Simulation summary

We ran r2SCAN+rVV10 on the barium neodymium sulfide BaNd2S4 [Pnma, no. 62] and found that its electron effective mass me* along the b direction is 0.45 m₀, its electron effective mass along c is 0.58 m₀ and its electron mass parallel to the a-axis is 0.85 m₀.
We ran DFT (r2SCAN) on potassium orthonitrate [Pnma, no. 62] and found that its electron effective mass along c is 0.56 m₀, its electron effective mass me* along the b direction is 0.59 m₀ and its electron mass parallel to the a-axis is 0.62 m₀.
When PaOSI [R3m, no. 160] is calculated with r2SCAN+rVV10, the electron eff. mass (ab plane) is 6.8 m₀ and the electron effective mass along c is 9.5 m₀.
We ran DFT (r2SCAN) on Ca2CuWO6 [P21/c] and found that its electron effective mass me* along the b direction is 0.94 m₀, its electron mass parallel to the a-axis is 1.0 m₀ and its effective electron mass along c* is 3.1 m₀.
When C17H17O5P [P21, no. 4] is calculated with r2SCAN+rVV10, the electron effective mass at 5° from the c axis is 22 m₀.
When ordered Ba0.8Sr0.2H2 [R-3m, no. 166] is calculated with DFT (r2SCAN), the electron eff. mass (ab plane) is 0.54 m₀ and the electron effective mass along c is 0.64 m₀.
When C10H14N2O4Se [P21, no. 4] is calculated with r2SCAN+rVV10, the electron effective mass me* along the b direction is 1.6 m₀ and the electron mass parallel to the a-axis is 12 m₀.
When ScCuAs2O7 [C2, no. 5] is calculated with DFT (r2SCAN), the me* at 9° from [101] is 0.43 m₀, the me* at 11° from [10−1] is 0.49 m₀ and the electron effective mass me* along the b direction is 0.56 m₀.
When Li6HoB3O9 [P21/c, no. 14] is calculated with DFT (r2SCAN), the me* at 8° from [10−1] is 0.52 m₀, the me* at 3° from [101] is 0.75 m₀ and the electron effective mass me* along the b direction is 0.91 m₀.
We ran r2SCAN+U on the barium vanadium oxide BaV6O11 [Cmcm, no. 63] and found that its electron mass parallel to the a-axis is 1.9 m₀, its electron effective mass me* along the b direction is 4.4 m₀ and its electron effective mass along c is 23 m₀.
When Mn3SiO4F2 [Pnma, no. 62] is calculated with r2SCAN+U, the electron effective mass me* along the b direction is 0.45 m₀, the electron effective mass along c is 0.45 m₀ and the electron mass parallel to the a-axis is 0.46 m₀.
When C6H10N18O4 [P21/c] is calculated with r2SCAN+rVV10, the electron effective mass me* along the b direction is 7.3 m₀ and the electron effective mass at 2° from the c axis is 35 m₀.
We ran DFT (r2SCAN) on the barium lanthanum tantalum oxide Ba3LaTa3O12 [R3m, no. 160] and found that its electron eff. mass (ab plane) is 1.4 m₀.
When C12H8Cu2N4S3 [P2/c, no. 13] is calculated with r2SCAN+rVV10, the me* at 2° from a is 2.8 m₀, the effective mass of electrons at an angle of 2° to the normal of the ab plane is 11 m₀ and the electron effective mass me* along the b direction is 20 m₀.
When the zinc aluminum bromide ZnAl2Br8 [C2/m, no. 12] is calculated with r2SCAN+rVV10, the me* at 12° from a is 0.61 m₀, the electron effective mass me* along the b direction is 0.93 m₀ and the effective mass of electrons at an angle of 12° to the normal of the ab plane is 1.2 m₀.
We ran r2SCAN+U on the magnesium cobalt vanadium oxide MgCo2V2O8 [C2/m, no. 12] and found that its me* at 22° from [101] is 5.6 m₀, its me* at 12° from [10−1] is 10 m₀ and its electron effective mass me* along the b direction is 11 m₀.